Calculated properties

Cs3RbAg2P2 [Pm, monoclinic] | DFT-HSE06 | calculated smallest direct band-gap energy E_g,dir 1.59 eV | calculated band gap in the presence of spin-orbit coupling 1.59 eV